DFT results

rhenium diboride [#166], (10$\bar{1}$0)-plane biaxial strain: +0.8% by PET-OMAD-S (machine-learned potential) → lowest optical phonon at the zone centre (negative if imaginary) 88.17 cm⁻¹
NaLi$_{3}$Be$_{2}$S$_{4}$ [#8], at 2 GPa by hybrid DFT (HSE06) → lowest optical phonon at the zone centre (negative if imaginary) 95.14 cm⁻¹
SnGe$_{3}$Si$_{6}$ [#44], (100)-plane biaxial strain: +1.5% by GFN1-xTB (tight binding) → lowest optical phonon at the zone centre (negative if imaginary) 43.85 cm⁻¹
CdHgZn$_{2}$Se$_{4}$ [#8], uniaxial strain ε = -2% along [100] by DFT (r2SCAN) → lowest optical phonon at the zone centre (negative if imaginary) 23.23 cm⁻¹
Ba$_{2}$ZrFeO$_{6}$ [#225] by DFT-PBEsol (remark: doubtful) → lowest optical phonon at the zone centre (negative if imaginary) 128.8 cm⁻¹
Cd$_{2}$Mg$_{2}$SeTe$_{3}$ [#160] by DFT-PBEsol → lowest optical phonon at the zone centre (negative if imaginary) 25.39 cm⁻¹
dihafnium silicide [#140] by PET-OMat-S (machine-learned potential) → lowest optical phonon at the zone centre (negative if imaginary) 97.51 cm⁻¹
Al$_{2}$PAs [#166] by PET-OMat-S (machine-learned potential) → lowest optical phonon at the zone centre (negative if imaginary) 55.64 cm⁻¹, mean lattice thermal conductivity at 300 K 37.22 W/(m K), lattice thermal conductivity across the c axis at 300 K 43.87 W/(m K), lattice thermal conductivity along the c axis at 300 K 23.92 W/(m K), mean lattice thermal conductivity at 300 K with a single isotope of each element 37.22 W/(m K)
YZrFeAl$_{3}$ [#160] by hybrid DFT (HSE06) (remark: doubtful) → lowest optical phonon at the zone centre (negative if imaginary) 130.0 cm⁻¹
HfTi$_{3}$CN$_{2}$ [#44] by MACE-MPA-0 (machine-learned potential) → lowest optical phonon at the zone centre (negative if imaginary) 181.9 cm⁻¹
GaAlN2 [P4/mmm] by DFT-PBEsol → lowest optical phonon at the zone centre (negative if imaginary) 224.4 cm⁻¹
NaBeAs [#129] by SevenNet-0 (machine-learned potential) → lowest optical phonon at the zone centre (negative if imaginary) 97.69 cm⁻¹
MgAu$_{2}$Al [#123] by hybrid DFT (HSE06) → lowest optical phonon at the zone centre (negative if imaginary) 42.30 cm⁻¹
ZrNbGe$_{2}$Sb$_{2}$ [#99], (001)-plane biaxial strain: -3% by MACE-MPA-0 (machine-learned potential) → lowest optical phonon at the zone centre (negative if imaginary) 106.0 cm⁻¹
LiMoOsAl [#216], (001)-plane biaxial strain: +2.4% by hybrid DFT (HSE06) → lowest optical phonon at the zone centre (negative if imaginary) 158.2 cm⁻¹
Ba2NiB2O6 [C2/m] by DFT-PBEsol → lowest optical phonon at the zone centre (negative if imaginary) 60.78 cm⁻¹
BaCoSiO$_{6}$ [#149], in the unit cell of BaIrSiO$_{6}$ by hybrid DFT (HSE06) → lowest optical phonon at the zone centre (negative if imaginary) 81.05 cm⁻¹
La2Cu3Si [Pmm2] by SevenNet-l3i5 (machine-learned potential) → lowest optical phonon at the zone centre (negative if imaginary) 67.66 cm⁻¹
Y2ScRh3 [P4/mmm] by DFT-PBEsol → lowest optical phonon at the zone centre (negative if imaginary) 73.94 cm⁻¹
KLi$_{2}$F$_{3}$ [#71], (010)-plane biaxial strain: +1.6% by hybrid DFT (HSE06) → lowest optical phonon at the zone centre (negative if imaginary) 119.1 cm⁻¹
CdZn$_{3}$Te$_{4}$ [#6], in the unit cell of MgZn$_{3}$Te$_{4}$ by DFT-PBEsol → lowest optical phonon at the zone centre (negative if imaginary) 30.04 cm⁻¹
ZrHf$_{2}$SSe$_{5}$ [#156], at 0.5 GPa by r2SCAN+rVV10 → lowest optical phonon at the zone centre (negative if imaginary) 19.79 cm⁻¹
Sr2Mg2HfScPd4 [C222] by PET-OMat-S (machine-learned potential) → lowest optical phonon at the zone centre (negative if imaginary) 72.16 cm⁻¹
Ge$_{3}$Si$_{2}$C [#156], (10$\bar{1}$0)-plane biaxial strain: -0.5% by DFT (r2SCAN) → lowest optical phonon at the zone centre (negative if imaginary) 75.52 cm⁻¹
barium zinc oxysulfide [#156] by DFT (LDA) → lowest optical phonon at the zone centre (negative if imaginary) 81.93 cm⁻¹
ZrHf$_{2}$S$_{2}$Se$_{4}$ [#5] by r2SCAN+rVV10 → lowest optical phonon at the zone centre (negative if imaginary) 57.42 cm⁻¹
Sr2PdO4 [Cmmm] by vdW-DF3-opt1 → lowest optical phonon at the zone centre (negative if imaginary) 92.19 cm⁻¹
MgLaPt2P2 [P-3m1], on the lattice of MgLaNi2P2 by DFT-PBEsol → lowest optical phonon at the zone centre (negative if imaginary) 76.58 cm⁻¹
YIr$_{2}$Sn [#139] by DFT (r2SCAN) → lowest optical phonon at the zone centre (negative if imaginary) 115.6 cm⁻¹
TiHfTaGe$_{6}$ [#3] by MACE-MPA-0 (machine-learned potential) → lowest optical phonon at the zone centre (negative if imaginary) 95.23 cm⁻¹
hexagonal vanadium diboride by SG4 → lowest optical phonon at the zone centre (negative if imaginary) 486.1 cm⁻¹
BaNiSn$_{2}$ [#166], in the unit cell of BaPdSn$_{2}$ by DFT-PBEsol → lowest optical phonon at the zone centre (negative if imaginary) 80.59 cm⁻¹, resistivity from phonons at 300 K (in the basal plane) 20.73 μΩ cm, resistivity from phonons at 300 K (along c) 43.38 μΩ cm, electron-phonon coupling constant λ 0.279, electrons' mean free path at 300 K 9.317 nm